First-principles data

Q: What does MACE-MPA-0 (machine-learned potential) give for In<sub>4</sub>Sb<sub>3</sub>As in P-43m?
A: The volume of the unit cell (8 atoms) is 276.1 Å³.

Task: estimate the r²SCAN result for BiMn<sub>6</sub>O<sub>8</sub>(PO<sub>4</sub>) in F-43m.
Answer: volume of the unit cell 903.2 Å³ and number of atoms in the cell 80